| formula | space group | theory | remark | highest zone-center phonon [cm⁻¹] |
|---|---|---|---|---|
| L12 TiIr₃ | Pm-3m, no. 221 | DFT-r2SCAN | without LO-TO splitting | 209 |